C$_{10}$H$_{4}$N$_{2}$S$_{4}$ (P2$_{1}$/c)
functional: r2SCAN+rVV10 shifted to the HSE06 gap
long-wavelength refractive index: 2.05
ion-clamped dielectric constant: 4.19
index of refraction at 589 nm: 2.20
static electronic birefringence: 0.512
birefringence Δn at 589 nm: 0.670
reciprocal dispersive power: 6.3

Br$_{8}$Ge$_{3}$Tl$_{2}$ (C2/m)
functional: r2SCAN+rVV10 shifted to the HSE06 gap
long-wavelength refractive index: 2.29
ion-clamped dielectric constant: 5.23
index of refraction at 589 nm: 2.44
static electronic birefringence: 0.110
birefringence Δn at 589 nm: 0.152
reciprocal dispersive power: 11